Simulation summary

Compound	Space group	Method	Remark	Net magnetic moment [μB per formula unit]
cubic FeAu	No. 221	PBEsol	not the ground state	2.87
cubic HfFe	No. 221	r²SCAN	-	0.00